First-principles data

[r2SCAN+rVV10 shifted to the HSE06 gap] Na3NpCl6 in R-3, no. 148: direct optical absorption onset E_onset at 1 μm⁻¹ = 5.07 eV, theoretical absorption threshold measured from the band-gap energy = 1.22 eV, direct optical absorption onset E_onset at 10 μm⁻¹ = 5.13 eV, 589 nm absorption coefficient due to k-conserving transitions = 0.00 per μm, η_max of an ideal 0.5 μm thick solar cell (direct transitions only) = 0.0 %
[r2SCAN shifted to the HSE06 gap] Ce3MgAlS7 in P63: direct optical absorption onset E_onset at 1 μm⁻¹ = 3.46 eV, theoretical absorption threshold measured from the band-gap energy = 0.28 eV, direct optical absorption onset E_onset at 10 μm⁻¹ = 5.13 eV, 589 nm absorption coefficient due to k-conserving transitions = 0.00 per μm, η_max of an ideal 0.5 μm thick solar cell (direct transitions only) = 1.0 %
[r2SCAN+rVV10 shifted to the HSE06 gap] K2Na2TeS in P4mm, no. 99: direct optical absorption onset E_onset at 1 μm⁻¹ = 2.92 eV, theoretical absorption threshold measured from the band-gap energy = 0.07 eV, direct optical absorption onset E_onset at 10 μm⁻¹ = 4.17 eV, 589 nm absorption coefficient due to k-conserving transitions = 0.00 per μm, η_max of an ideal 0.5 μm thick solar cell (direct transitions only) = 5.1 %
[r2SCAN+rVV10 shifted to the HSE06 gap] TlAgIn2Cl8 in R-3, no. 148: direct optical absorption onset E_onset at 1 μm⁻¹ = 4.40 eV, theoretical absorption threshold measured from the band-gap energy = 0.36 eV, direct optical absorption onset E_onset at 10 μm⁻¹ = 4.79 eV, 589 nm absorption coefficient due to k-conserving transitions = 0.00 per μm, η_max of an ideal 0.5 μm thick solar cell (direct transitions only) = 0.0 %